Q: What does DD-PBE0 give for CsNaSe [P6̄m2] (keeping the CsNaS lattice)?
A: The theoretical energy band gap is 3.39 eV.

Task: estimate the r²SCAN result for Ti6FeZn5 [Immm].
Answer: maximum integrated spin magnetization within an atomic sphere 1.94 μ_B

Q: What does r2SCAN+rVV10 give for C₆H₆BIO₂ [P1̄]?
A: The formation enthalpy is -0.41 eV per atom.

Task: estimate the GW (G₀W₀@r2SCAN) result for CaMg₂Te₃ [Immm].
Answer: theoretical energy band gap 2.06 eV

Q: What does r²SCAN give for LiSrAl₃N₄ [P1̄]?
A: The r2SCAN electronic dielectric constant is 4.61.

Task: estimate the PBEsol result for Hg₃S₂Se [P31m].
Answer: formation enthalpy -0.20 eV per atom

Q: What does r2SCAN+rVV10 and r2SCAN give for La₄Bi₂S₉ [Pnma]?
A: The electron polaron coupling constant α is 1.39, the e⁻ polaron binding energy is 47 meV, the electron polaron effective mass is 1.0 m_0, the valence-band Fröhlich constant is 1.72, the hole polaron binding energy is 59 meV and the hole polaron effective mass is 1.5 m_0.

Q: What does r2SCAN+rVV10 give for amorphous Si57Sr35Al8 oxynitride with 36% N (remark: a learned potential made the glass)?
A: The density ρ is 3.484 g cm⁻³, the elastic modulus (E) is 91.867 GPa, the ⟨CN_cation⟩ is 4.949, the bond length averaged over all bonds is 2.141 Å and the formation energy is -2.432 eV per atom.

Task: estimate the r2SCAN and r2SCAN+rVV10 result for HgO [P3₂21] (remark: signs depend on the cell's orientation).
Answer: lattice-mediated part of the Pockels coefficient r11 1.32 pm/V and lattice-mediated part of the Pockels coefficient r41 -0.89 pm/V

Q: What does r²SCAN give for DyNi₂B₂C [I4/mmm]?
A: The cell volume per atom is 10.7 A^3/atom.

Task: estimate the r²SCAN result for SrMoNiP₂ [I4̄m2].
Answer: mean Bader basin volume V_Bader of Sr 19.0 Å³, mean Bader basin volume V_Bader of Mo 15.7 Å³, mean Bader basin volume V_Bader of Ni 13.0 Å³ and mean Bader basin volume V_Bader of P 22.6 Å³

Q: What does rev-vdW-DF2 give for ordered Mg₁.₅Zn₀.₅GeO₄ [P3̄m1]?
A: The formation enthalpy is -2.23 eV per atom.